First-principles data

Pb2CuUS5 in Cmc21, No. 36 by DFT-r2SCAN → net magnetic moment μ 0.00 Bohr magnetons per atom
Sr2NiTeO6 in Fm-3m, No. 225 by DFT-HSE06 → maximum magnitude of the atomic-sphere moment μ(Ni) 1.72 Bohr magnetons
hexagonal Sm2O3 in P-3m1, No. 164 by HISS → net magnetic moment μ 2.00 Bohr magnetons per atom
Hf4PdC3 in R-3m, No. 166, (01-18)-oriented surface by DFT-r2SCAN → work function φ 3.74 eV
Au6GeBi2 in P-3m1, No. 164 by DFT-r2SCAN → Drude plasma frequency 5.35 eV, Fermi velocity vF (rms) 8.34 ×10⁵ m/s, ρ0λ product 14.9 ×10⁻¹⁶ Ω m², minimum plasma frequency 5.27 eV, ħω_p (max) 5.49 eV, figure of merit ρλ along the optimal transport axis 14.9 ×10⁻¹⁶ Ω m²
Ta2WTe6 in C2/m, No. 12 by r2SCAN+rVV10 → L* (CIELAB colour) 69, a* -1, b* 0.00, C*ab 1
KAuIn2S4 in P-3m1, No. 164 by DFT-HSE06 → computed energy gap 2.43 eV
MgPt7Bi2P2 in I4/mmm by DFT-r2SCAN → rigidity modulus 52.2 GPa, Young's modulus 140 GPa, transverse contraction ratio 0.34, density 13.7 g/cm^3, K 145 GPa, universal anisotropy factor AU 0.69
FeSi2 in P4/mmm, -0.8% biaxial strain in the (001) plane by HISS → lowest Γ-point phonon frequency excluding acoustic modes (imaginary reported as negative) 245.7 cm-1
β′-AgZn in Pm-3m by DFT-r2SCAN → rms Fermi velocity 1.54 ×10⁶ m/s, logarithmic average phonon frequency ω_log 9.1 meV, α²F(ω)/ω-weighted RMS phonon energy 12 meV, product λ⟨ω²⟩ of electron-phonon coupling strength and mean-square phonon energy 58 meV², phonon energy ħω where cumulative λ(ω) reaches λ/2 8.9 meV, phonon cutoff energy 23 meV
PbInS2Br in P21/m, No. 11 by r2SCAN+rVV10 shifted to the HSE06 gap → computed absorption onset relative to the band gap 0.72 eV, lowest photon energy with direct absorption coefficient α_dir ≥ 10 μm⁻¹ 3.55 eV, α at 589 nm (direct transitions only) 0.00 per μm, ideal solar cell efficiency for a 0.5 μm thick absorber with direct absorption only 4.2 %
WVS2Te2 in P-6m2, No. 187, ferromagnetic (0001) planes stacked antiferromagnetically by rev-vdW-DF2 → lattice parameter a 3.340 Å, lattice parameter c 12.83 Å, density 7.423 g/cm^3, mean nearest-neighbor separation 2.562 Å
Sr2IrZn7 in P-4m2 by DFT-r2SCAN → EFG tensor eigenvalue Vzz for Sr 1.03 ×10²¹ V/m², electric field gradient asymmetry η at the strontium nucleus 0.92, absolute value of eQV_zz/h at the strontium nucleus 7.56 MHz, position of the highest-frequency peak in the strontium NQR spectrum 1.17 MHz
Y4GaSbN in Cmcm, No. 63 by DFT-r2SCAN → ρλ along the worst axis 45.0 ×10⁻¹⁶ Ω m², current spin polarization 15 %
L12 YPt3, (110)-oriented surface, top layer a half layer of Pt, then YPt by DFT-r2SCAN → mean in-plane tensile surface stress 1.3 N/m
Lu3Ru2Ge3 in Cmcm, No. 63 by DFT-r2SCAN → C_abs/V of a small sphere in water (400–700 nm) 14 μm²/μm³, C_abs/V of a small sphere in water (700–1350 nm) 5.0 μm²/μm³
Mg2ZnNi in P4/mmm by DFT (LDA) → lowest Γ-point phonon frequency excluding acoustic modes (imaginary reported as negative) 78.01 cm-1
MnPt3Pd in Imm2, No. 44 by DFT-HSE06 (remark: not the ground state) → computed energy gap 0.00 eV
La2Rh3Ge in R-3m, No. 166 by DFT-r2SCAN → rigidity modulus 35.8 GPa, Young's modulus 98.3 GPa, transverse contraction ratio 0.37, density 9.61 g/cm^3, K 126 GPa, universal anisotropy factor AU 3.5
Ta4RhCo in P4/mcc, No. 124 by PET-OMat-S (machine-learned potential) → polycrystalline shear modulus in the Voigt-Reuss-Hill approximation 64.10 GPa, VRH Young's modulus 175.1 GPa, elastic constant C11 310.9 GPa, elastic constant C12 203.9 GPa, elastic constant C13 145.3 GPa, elastic constant C33 345.5 GPa
Ti2CuAl9 in P-3m1, No. 164 by PET-OMat-S (machine-learned potential) → V/N 15.7 A^3/atom
Ni3S2 in R32, (10-11) surface, no spin by DFT-r2SCAN → specific surface energy 0.82 J/m²
As2SeS2 in R-3m, No. 166, hole-type charge carriers by r2SCAN with spin–orbit coupling (remark: The undoped crystal's own electrons and holes change the coefficient by 10 μV/K or more up to 10¹⁹ per cm³ at 900 K, and the second set's often at heavier doping and lower temperature too. Those values hang on the gap, and on giving electrons and holes the same relaxation time. r2SCAN usually makes a gap too narrow. HSE06 gives these bands a gap of 1.16 eV) → S at carrier concentration 1e+18 cm⁻³ and T = 600 K 697 μV/K, S at carrier concentration 1e+19 cm⁻³ and T = 600 K 504 μV/K, S at carrier concentration 1e+20 cm⁻³ and T = 600 K 309 μV/K, S at carrier concentration 1e+21 cm⁻³ and T = 600 K 134 μV/K
SrPd2Ga5 in Immm by DFT-r2SCAN → C_abs/V of a small sphere in water (400–700 nm) 18 μm²/μm³, C_abs/V of a small sphere in water (700–1350 nm) 3.7 μm²/μm³